Ga$_3$La$_3$Ge (space group Imm2) by DFT (r2SCAN) -> theoretical band-gap energy 0.00 eV
AlAg$_2$La$_2$ (space group Immm) by HISS -> theoretical band-gap energy 0.00 eV